Computed values

Crystal & Symmetry & Theory & Remark & Result \\
\hline
MnCN$_{2}$ & #194 & PET-OMat-S (machine-learned potential) & not the ground state & unit cell volume (Z = 2) 93.41 Å³ \\
ZrTiPbO$_{2}$ & #63 & optB88-vdW & doubtful & volume of the unit cell (20 atoms) 316.2 Å³ \\
Ti10BC5Si4 & P2/m & r2SCAN meta-GGA & - & volume of the conventional unit cell (20 atoms) 250.6 Å³ \\
HfWO5 & I4mm & GGA-PBEsol & - & unit-cell volume 268.5 Å³; number of atoms in the cell 14 \\
Cs2AgYBr6 & Fm-3m & HSE06 hybrid DFT & - & cell volume V (40 atoms) 1463 Å³ \\
BeZn$_{2}$S$_{3}$ & #156 & r2SCAN meta-GGA & - & volume of the conventional unit cell (Z = 1) 107.1 Å³ \\
LaGeAl & P-6m2 & vdW-DF3-opt1 & - & cell volume V 69.11 Å³; number of formula units Z 1 \\
BaPdF$_{6}$ & #148 & r2SCAN meta-GGA & - & unit cell volume (hexagonal axes) 377.0 Å³; number of formula units Z 3 \\